chalcopyrite BeSiAs2 in I-42d, #122 / DFT-r2SCAN / ion-clamped dielectric constant (r²SCAN) 9.63
Li2In2SiS6 in Cc, #9 / DFT-r2SCAN / ion-clamped dielectric constant (r²SCAN) 4.79
orthorhombic silicon diarsenide in Pbam, #55 / DFT-r2SCAN / ion-clamped dielectric constant (r²SCAN) 10.25
In2TeSe in P-6m2, #187 / DFT-r2SCAN / ion-clamped dielectric constant (r²SCAN) 7.71
Ra2SiO4 in C2/m, #12 / DFT-r2SCAN / ion-clamped dielectric constant (r²SCAN) 3.36
NbVO5 in C2/m / DFT-r2SCAN / ion-clamped dielectric constant (r²SCAN) 5.56